Calculated properties

We ran DFT-PBEsol on Cu2Sn (P-3m1) and found that its volume per atom is 15.3 A^3/atom.

When W2CrB2 (P4/mbm) is calculated with DFT-r2SCAN, the ΔE_f is -0.37 eV per atom.

When In2Al3Sb5 (I-4m2) is calculated with r²SCAN+rVV10, the volume per atom is 31.3 A^3/atom.

When La2MgPt2 (P4/mbm) is calculated with DFT-r2SCAN, the density of states at the Fermi level is 0.68 per eV per atom.

When BiCuVO6 (P-31m) is calculated with r²SCAN+rVV10 (remark: the magnetic order is undecided), the magnetic moment is 0.11 μB per atom.

When a S vacancy in Sr2SnS4 (Ama2) (site multiplicity 4, Wyckoff letter b, coordinates 0.25, 0.07, 0.81) is calculated with r²SCAN+rVV10 with HSE06 band edges (remark: further charges may be stable), the zero-phonon line for electron capture in charge state +2 is 2.23 eV, the d_FC (electron capture, initial charge state +2) is 1.05 eV, the ⟨ħω⟩ (e⁻ capture, initial q = +2) is 19 meV, the classical ΔE_b for nonradiative electron capture at charge +2 is 0.33 eV, the emission peak energy for radiative electron capture in charge state +2 is 1.18 eV and the luminescence band width at 300 K for capture of an electron by the defect with charge +2 is 0.56 eV.

When Fe2PtCu (I4/mmm) is calculated with DFT-r2SCAN, the Fe-site V_zz is 4.42 ×10²¹ V/m², the asymmetry parameter of the electric field gradient at Fe is 0.00, the Cu-site V_zz is 1.63 ×10²¹ V/m², the asymmetry parameter of the electric field gradient at Cu is 0.00, the Cu quadrupolar coupling magnitude is 8.66 MHz and the highest-frequency Cu NQR line is 4.33 MHz.

When 1T-HfS2 (P-3m1) is calculated with PBEsol, with HSE06's band energies, the percentage of hole resistivity due to acoustic phonon scattering (rounded to the nearest 5%) is 15 %, the τ_m (holes) is 13 fs, the μ_h along c (tetragonal, trigonal or hexagonal) is 76 cm² V⁻¹ s⁻¹, the μ_p along the axis of maximum hole mobility, from full matrix elements is 76 cm² V⁻¹ s⁻¹, the magnitude of the Seebeck coefficient at a hole concentration of 10¹⁸ cm⁻³ in that model is 480 μV K⁻¹ and the hole density-of-states effective mass (HSE06 bands) is 1.32 m0.

When K3SmTb2S6 (C2/m) is calculated with r²SCAN+rVV10, the volume per atom is 26.0 A^3/atom.

We ran r²SCAN+rVV10 on SrMg3I8 (R-3m) and found that its energy above the ground-state hull is 36 meV atom⁻¹, its atomization energy per atom is 2.95 eV per atom, its mass per unit volume is 4.36 g cm⁻³ and its formation enthalpy with spin-orbit coupling is -1.348 eV per atom.

When electrons in AgAl(SO4)2 (C2/m) is calculated with r²SCAN with spin–orbit coupling, the thermoelectric power (TEP) at 300 K with doping of 1e+18 per cubic centimetre is -431 μV K⁻¹, the thermoelectric power (TEP) at 300 K with doping of 1e+19 per cubic centimetre is -238 μV K⁻¹, the thermoelectric power (TEP) at 300 K with doping of 1e+20 per cubic centimetre is -83 μV K⁻¹ and the thermoelectric power (TEP) at 300 K with doping of 1e+21 per cubic centimetre is -19 μV K⁻¹.

We ran r²SCAN+rVV10 on K2In2Te3 (C2/m) and found that its m_e* along b is 0.21 m0, its m_e* along a is 0.21 m0 and its electron effective mass perpendicular to the ab plane is 0.47 m0.

We ran r²SCAN+rVV10 on BaY2Se4 (Pnma) (at 300 K) and found that its third-order force as a percentage of the second-order force for classical thermal displacements is 18, its four-phonon percentage of the total scattering rate of heat-carrying phonons is 7 and its percentage contribution of tunneling to thermal conductivity is 8.

We ran DFT-r2SCAN on MoMnAl (I4mm) and found that its mass per unit volume is 6.81 g cm⁻³.

When ordered Ge0.25Si0.75 (Pmma) is calculated with DFT-r2SCAN, the ΔE_f is 0.01 eV per atom.

We ran DFT-PBEsol on Au2SiSe3 (Cc) and found that its volume per atom is 23.0 A^3/atom.